YCuNiGe2 [I-4m2] by PBEsol → density of states within about 0.2 eV of the Fermi level 0.386 states/eV per atom
HfCo2P2 [P-3m1] by r2SCAN → density of states within about 0.2 eV of the Fermi level 0.758 states/eV per atom